[r2SCAN] V4Ca3O13 (space group #15): heat of formation = -2.89 eV atom⁻¹
[r²SCAN+rVV10] monoclinic EuI2, T = 300 K: phonon thermal conductivity (κph) = 0.68 W/(m·K), isotopically pure lattice thermal conductivity = 0.68 W/(m·K), κ_lat (grain size 100 nm) = 0.57 W/(m·K), thermal diffusivity of the lattice = 0.66 mm²/s, CV = 1.03 MJ/(m³ K), heat-capacity-weighted anharmonic phonon linewidth as a percentage of frequency = 3.6
[AM05] MoSrO4 (space group #141): calculated Eg^dir = 3.974 eV
[PBEsol] SnTiO4 (space group #19): volume per atom = 11.7 Å^3/atom